{"formula": "TaV2N", "sg": "C2/m", "case": "(001) surface, 11.3 Å film", "xc": "r²SCAN", "remark": "doubtful", "N(E) within ~0.2 eV of EF [states/eV per atom]": 0.605, "spin polarisation of the electronic states near the Fermi level [%]": -4.24, "max. atomic spin moment ms [Bohr magnetons]": 2.191}
{"formula": "NpIr2Si2", "sg": "P4/nmm", "xc": "HSE06", "remark": "not the ground state", "N(E) within ~0.2 eV of EF [states/eV per atom]": 0.500, "spin polarisation of the electronic states near the Fermi level [%]": 16.95, "max. atomic spin moment ms [Bohr magnetons]": 3.583}
{"formula": "Ca6Al2O", "sg": "C2/m", "xc": "LDA", "N(E) within ~0.2 eV of EF [states/eV per atom]": 0.857}
{"formula": "Cu3Ga4Ti", "sg": "P4/mmm", "xc": "HSE06", "N(E) within ~0.2 eV of EF [states/eV per atom]": 0.358}
{"formula": "NiAgIr6", "sg": "P4/mmm", "case": "on the lattice of PtAgIr6", "xc": "PBEsol", "N(E) within ~0.2 eV of EF [states/eV per atom]": 1.548, "spin polarisation of the electronic states near the Fermi level [%]": -14.53, "shear modulus (VRH average) [GPa]": 117.4, "VRH Young's modulus [GPa]": 306.8, "C11 [GPa]": 386.6, "C12 [GPa]": 205.9}
{"formula": "HfSe4Ta", "sg": "P-3m1", "xc": "LDA", "N(E) within ~0.2 eV of EF [states/eV per atom]": 0.424}
{"formula": "CuNi4Pt5", "sg": "P4/mmm", "xc": "HSE06", "N(E) within ~0.2 eV of EF [states/eV per atom]": 0.347, "spin polarisation of the electronic states near the Fermi level [%]": -33.61, "max. atomic spin moment ms [Bohr magnetons]": 1.288}
{"formula": "C3SiTiV", "sg": "P3m1", "xc": "HISS", "N(E) within ~0.2 eV of EF [states/eV per atom]": 0.226}